Calculated properties

LDA run on Co₂Sn₃Si [Pn3̄m, cubic] finished: transverse speed of sound in a polycrystal = 2.196 km/s, elastic Debye temperature = 286.0 K
r²SCAN+U+rVV10 run on K₂FeCl₄ [P2₁, monoclinic] finished: energy above hull = 41 meV/atom, density = 2.32 g/cm³
r2SCAN run on Co3Pt [Imm2] finished: elastic constant (C44) = 88.5 GPa, elastic constant (C55) = 99.0 GPa, elastic constant (C66) = 100 GPa
r²SCAN, against HSE06's band edges run on Ga₂Al₄O₉ [P3̄c1, trigonal], interstitial H (Hᵢ) finished: defect's donor level, below the conduction-band bottom = 1.60 eV, defect's acceptor level, above the valence-band top = 5.02 eV, defect's deepest level, from the nearer band edge = 1.60 eV, formation energy of interstitial H⁺ at the valence-band top, from H2 gas = -1.76 eV
r²SCAN with HSE06 band edges run on crystalline Ta/a-ZrO₂ gate stack (remark: a learned potential made the glass; doubtful) finished: hole barrier = 4.101 eV
r²SCAN+rVV10 run on RbK₃I₄ [P2/c, monoclinic] finished: calculated band gap = 4.53 eV
r²SCAN+rVV10 shifted to the HSE06 gap run on KBe₂ScCl₈ [R3̄, rhombohedral] finished: onset of direct absorption at 1 per μm = 4.40 eV, calculated onset above band gap = 0.04 eV, onset of direct absorption at 10 per μm = 5.22 eV, direct absorption at 589 nm = 0.00 per μm, efficiency of an ideal solar cell 0.5 μm thick by direct absorption = 0.0 %
r2SCAN run on InPS₄(100) [I4̄, tetragonal], top layer S, then S and InP finished: outer atoms move out from slab middle (S) = -0.11 Å